Computed values

[DFT-LDA] layered perovskite Sr2Nb2O7 [Cmc21]: conventional cell volume (Z = 4) = 584.3 Å³, volume per atom = 13.28 Å³
[SCAN] vacancy-ordered double perovskite Rb2SeBr6: volume of the unit cell = 1176 Å³, number of atoms in the cell = 36, volume per atom = 32.67 Å³